DFT results

Ra6Ca7H26 in C2/m | r2SCAN | unit cell volume (78 atoms): 1349 Å³
3C-GeC | PET-OMat-S (machine-learned potential) | volume of the unit cell (8 atoms): 97.53 Å³
ThRh2 in Fd-3m | SevenNet-0 (machine-learned potential) | cell volume (24 atoms): 449.6 Å³
Na2Li2OTe in R3m | MACE-MPA-0 (machine-learned potential) | cell volume V (hexagonal axes, Z = 3): 359.6 Å³
KC4H4O5N2SF·H2O in P-1 | HSE06+D3 | unit cell volume (42 atoms): 437.6 Å³
alpha-NiS | LDA | volume of the unit cell: 49.33 Å³ | number of formula units Z: 2
AsOF in P21 | LDA | cell volume: 90.53 Å³ | number of formula units Z: 2
SrCu2Te2 in I4/mmm | rev-vdW-DF2 | cell volume V: 247.8 Å³ | number of formula units Z: 2